Simulation summary

orthorhombic NbV₃O₈ in Cmmm by r2SCAN+U -> magnetic moment 0.33 μB per atom
tetragonal AgZn₂MnS₄ in I4̄2m by DFT-r2SCAN -> magnetic moment 0.50 μB per atom
tetragonal Cs₂MgSnTe₄ in I4̄2m by DFT-r2SCAN -> magnetic moment 0.00 μB per atom
Re3Co in R-3m by DFT-r2SCAN -> magnetic moment 0.14 μB per atom
K2Mo3O10 in C2/c by DFT-HSE06 -> magnetic moment 0.00 μB per atom
monoclinic CeBi₃S₆ in P2₁/m by r2SCAN+rVV10 -> magnetic moment 0.00 μB per atom
HgIrF6 in R-3 by DFT-r2SCAN -> magnetic moment 0.00 μB per atom
C14H8Mn2MoN12 in P-1 by r2SCAN+rVV10 -> magnetic moment 0.00 μB per atom
monoclinic CoPtAl₂ in P2₁, +1.5% [100] uniaxial strain by WC -> magnetic moment 0.14 μB per atom
triclinic Rb₂Cu₃(SeO₃)₄ in P1̄ by r2SCAN+U -> magnetic moment 0.00 μB per atom
cubic K₂MnFeC₆N₆ in Fm3̄m by DFT-PBEsol -> magnetic moment 0.06 μB per atom
rhombohedral CsBiCo₂Cl₈ in R3̄ by r2SCAN+U+rVV10 -> magnetic moment 0.00 μB per atom
triclinic CaTi₅Ag in P1 by DFT-r2SCAN (remark: the magnetic order is undecided) -> magnetic moment 0.00 μB per atom
tetragonal TaMn₅Al₄ in P4/mmm by DFT-r2SCAN -> magnetic moment 0.00 μB per atom
TaBeGa in C2/m by DFT-r2SCAN -> magnetic moment 0.00 μB per atom
Sr3Fe2SnS9 in P-3m1 by DFT-HSE06 -> magnetic moment 0.63 μB per atom
monoclinic CdBe₄Te₅ in C2 by r2SCAN+rVV10 -> magnetic moment 0.00 μB per atom
orthorhombic CrAu₂ in Fmmm by DFT-r2SCAN -> magnetic moment 0.00 μB per atom
Cu3Au-type ScPt₃ by RPBE -> magnetic moment 0.00 μB per atom
orthorhombic LaTh₂Mn₃C₆ in Amm2 by DFT-PBEsol (remark: the magnetic order is undecided) -> magnetic moment 0.00 μB per atom
tetragonal SrRuO₅ in P4/nmm by DFT-r2SCAN -> magnetic moment 0.00 μB per atom
orthorhombic Co₂ZnGe₂ in Pmma by DFT-r2SCAN -> magnetic moment 0.00 μB per atom
Hf2N2S in Immm by DFT-r2SCAN -> magnetic moment 0.00 μB per atom
mcconnellite (CuCrO₂) by r2SCAN+U -> magnetic moment 0.00 μB per atom
B1 AgCl by DFT-r2SCAN -> magnetic moment 0.00 μB per atom
tetragonal Ag₂MgGeS₄ in I4̄ by r2SCAN+rVV10 -> magnetic moment 0.00 μB per atom
monoclinic CuZnS₂O₈ in C2/m, (001)-plane biaxial strain: +2.25%, cell clamped out of plane by DFT-r2SCAN -> magnetic moment 0.08 μB per atom
monoclinic Ni₂FeS₂ in C2 by DFT-r2SCAN -> magnetic moment 0.00 μB per atom
Fe3Zn in Immm by vdW-DF-cx -> magnetic moment 1.65 μB per atom
tetragonal Ra₂TiSi₂O₈ in P4bm by DFT-r2SCAN -> magnetic moment 0.00 μB per atom
VGaF6 in R-3, +2.25% biaxial strain in the (0001) plane by DFT (LDA) (remark: doubtful: it relaxed to a cell whose proportions differ from the given one's by over 8%) -> magnetic moment 0.25 μB per atom
rhombohedral Pd₂Co₃Ni₂ in R3m, -3% equibiaxial strain in (112̄0) by DFT-r2SCAN -> magnetic moment 1.10 μB per atom